According to r2SCAN+rVV10, CsGaTe₂ (C2/c) has a cell volume V (64 atoms) of 2502 Å³.
According to MACE-MPA-0 (machine-learned potential), Al2PAs (P3m1) has a cell volume V (4 atoms) of 88.24 Å³.
At the PBE level, Ag₂InSn (Cmmm) shows a cell volume V (8 atoms) of 172.5 Å³.
According to SevenNet-0 (machine-learned potential), Ce₂TeSeF₂ (P4mm) has a cell volume V of 131.3 Å³ and a number of formula units Z of 1.
According to r2SCAN, Ti₃NiGa₂ (P6̄m2) has a cell volume V (6 atoms) of 91.08 Å³.
At the optB88-vdW level, Ni (I4/mmm) shows a cell volume V (2 atoms) of 21.84 Å³.
At the r2SCAN level, hcp Cu shows a cell volume V of 23.01 Å³ and a number of atoms in the cell of 2.
According to PBEsol, UMn (Fd3̄m) has a cell volume V of 241.4 Å³, a number of formula units Z of 8 and a volume per atom of 15.09 Å³.
According to optPBE-vdW, Si₂Te₃S (Cm) has a cell volume V of 416.7 Å³, a number of atoms in the cell of 12 and a volume per atom of 34.73 Å³.
At the SevenNet-l3i5 (machine-learned potential) level, cubic SrTiO₃ shows a cell volume V of 61.34 Å³ and a number of formula units Z of 1.
According to r2SCAN+SOC, Sc₂GaAl₃ (R3̄m) has a cell volume V (hexagonal axes) of 318.4 Å³ and a number of formula units Z of 3.
At the rev-vdW-DF2 level, 1T-CrTe₂ (P3̄m1) shows a cell volume V (Z = 1) of 75.59 Å³ and a volume per atom of 25.20 Å³.
According to MACE-MPA-0 (machine-learned potential), CoNiCu (I4mm) has a cell volume V (6 atoms) of 67.85 Å³ and a volume per atom of 11.31 Å³.
According to r2SCAN, Sr₃LiIn₂ (P2/m) has a cell volume V of 206.5 Å³ and a number of atoms in the cell of 6.
According to mBEEF, MgScInS₄ (Imma) has a cell volume V (Z = 4) of 614.6 Å³ and a volume per atom of 21.95 Å³.
At the SOGGA level, LaVO₄ (Pban) shows a cell volume V of 155.8 Å³ and a number of formula units Z of 2.